Computed values

crystal	space group	case	theory	result
Ru6Al2GaB6	C2/m	on the lattice of Fe6Al2GaB6	PBEsol+DMFT	electronic heat capacity coefficient γ 21.62 mJ/(mol K²)
CaAu4InGa2	R-3m	-	r²SCAN	energy above hull 94 meV/atom; cohesive energy 3.38 eV/atom; states at Fermi level 0.36 per eV per atom; unenhanced Sommerfeld coefficient 6.72 mJ/(mol K²); density 10.95 g/cm³; formation energy with spin-orbit coupling -0.399 eV/atom